## PtSbSe [Pmn21]
PBEsol results
unit cell volume: 132.6 Å³
number of formula units Z: 2
volume per atom: 22.09 Å³

## Hg2SeTe [R3m]
LDA results
unit cell volume (hexagonal axes): 372.0 Å³
number of atoms in the cell: 12

## Rb4RuO5 [C2]
r2SCAN results
unit cell volume: 407.6 Å³
number of formula units Z: 2
volume per atom: 20.38 Å³

## CaMgOS [Pca21]
r2SCAN results
unit cell volume: 288.3 Å³
number of formula units Z: 4
volume per atom: 18.02 Å³

## SrCaS2 [P4/mmm]
PET-MAD-S 1.6 (machine-learned potential) results
unit cell volume: 102.2 Å³
number of formula units Z: 1
volume per atom: 25.54 Å³

## Sr2MnNpO6 [P21/c]
r2SCAN+U results
unit cell volume: 279.4 Å³
number of atoms in the cell: 20

## SrNiCuP2 [I-4m2]
r2SCAN results
unit cell volume: 158.0 Å³
number of atoms in the cell: 10

## InGa2AlO6 [R3]
revPBE+D3(BJ) results
unit cell volume (hexagonal axes): 307.4 Å³
number of formula units Z: 3

## RbCoO2 [C2/c]
r2SCAN+U results
unit cell volume (32 atoms): 558.4 Å³

## AgAuSe [Cmcm]
r2SCANh results
unit cell volume (Z = 4): 287.2 Å³

## NbV2P [Cmcm]
r2SCAN results
unit cell volume (Z = 4): 223.8 Å³
volume per atom: 13.99 Å³

## In3Al3P2Sb4 [P3m1]
GAM results
unit cell volume: 366.1 Å³
number of formula units Z: 1

## CsFeVO4 [I-4]
PBE results
unit cell volume: 293.6 Å³
number of atoms in the cell: 14

## Cu2ZnSiS2Se2 [Fmm2]
LDA results
unit cell volume (32 atoms): 597.2 Å³
volume per atom: 18.66 Å³

## V4O9(OH) [Aem2]
r2SCAN+U results
unit cell volume: 738.0 Å³
number of atoms in the cell: 60

## In2AlP2As [P3m1]
PET-MAD-S 1.6 (machine-learned potential) results
unit cell volume: 148.6 Å³
number of formula units Z: 1

## ZnSn4 [Ccce]
PBEsol results
unit cell volume (Z = 4): 493.8 Å³

## CoNi7Si4 [P-3m1]
MACE-MPA-0 (machine-learned potential) results
unit cell volume (12 atoms): 130.8 Å³

## CrFeNi2 [I4/mmm]
r2SCAN results
unit cell volume (8 atoms): 91.28 Å³

## antiperovskite Sc3InN [Pm-3m]
r2SCAN results
unit cell volume: 88.40 Å³
number of formula units Z: 1

## MgCdSi2P4 [I-4]
r2SCANh results
unit cell volume: 335.2 Å³
number of atoms in the cell: 16

## LiMnAsO [Pmma]
WC results
unit cell volume (8 atoms): 110.3 Å³
volume per atom: 13.78 Å³

## Y3Rh9Sn3Si2 [P-62m]
r2SCAN results
unit cell volume: 287.1 Å³
number of formula units Z: 1
volume per atom: 16.89 Å³

## KAgO2 [Cmcm]
r2SCAN results
unit cell volume (Z = 4): 300.8 Å³

## Re3Ge [Pm-3n]
r2SCAN results
unit cell volume: 117.2 Å³
number of formula units Z: 2

## Lu2HfO5 [Cmcm]
PBEsol results
unit cell volume (32 atoms): 469.4 Å³
volume per atom: 14.67 Å³

## SrTi2SnS6 [P4/mmm]
PBEsol results
unit cell volume: 207.4 Å³
number of formula units Z: 1
volume per atom: 20.74 Å³

## L21 Rh2NiSn
r2SCAN results
unit cell volume (16 atoms): 231.4 Å³

## Al2Ti2O7 [C2/m]
SCAN+rVV10 results
unit cell volume: 249.4 Å³
number of atoms in the cell: 22

## zincblende GaSb
PET-OMat-S (machine-learned potential) results
unit cell volume (8 atoms): 240.2 Å³

## Y3Rh8Zn [R3m]
r2SCAN results
unit cell volume (hexagonal axes): 613.1 Å³
number of formula units Z: 3

## WCoPt6 [Fmmm]
HSE06 results
remark: doubtful
unit cell volume: 475.3 Å³
number of atoms in the cell: 32